Simulation summary

DFT-r2SCAN predicts that Mg₂Ru₅B₄ (space group Pbam) has an interband imaginary permittivity ε″ at 3 eV of 17 and an interband imaginary permittivity ε″ at 5 eV of 9.3. HSE12s predicts that GaAlB₂P₄ (space group Pm) has a computed E_gap of 1.17 eV.